Q: What does DFT (r2SCAN) give for Ag3InF6 [No. 167] (remark: elastically unstable)?
A: The elastic stiffness constant C11 is 75.6 GPa, the elastic stiffness constant C12 is 50.2 GPa, the elastic stiffness constant C13 is 34.8 GPa, the elastic stiffness constant C33 is 44.1 GPa, the elastic stiffness constant C44 is -4.2 GPa and the elastic stiffness constant C14 is -0.4 GPa.

Q: What does DFT (r2SCAN) give for Ba3InHf2O9 [No. 164]?
A: The elastic stiffness constant C11 is 246 GPa, the elastic stiffness constant C12 is 88.8 GPa, the elastic stiffness constant C13 is 98.1 GPa, the elastic stiffness constant C33 is 241 GPa, the elastic stiffness constant C44 is 84.7 GPa and the elastic stiffness constant C14 is -10.5 GPa.